Computed values

[r²SCAN+rVV10] TiN(001)–CdF2(111) interface: interlayer distance at the interface = 1.93 Å
[r²SCAN+rVV10] Al(111)–Ta-terminated tungsten carbide-structured TaN(0001) interface: interlayer distance at the interface = 2.34 Å
[r²SCAN+rVV10] Fe(110)–ZnF2(110) interface: interlayer distance at the interface = 1.86 Å
[r²SCAN+rVV10] La(111) on Mo2N(001) (anti-anatase structure): interlayer distance at the interface = 2.25 Å